Mn2CoGe (P4/mmm), -3% (001) biaxial strain
functional: PBEsol
remark: doubtful
magnetocrystalline anisotropy K per atom (K > 0 for an easy axis): 0.025 meV/atom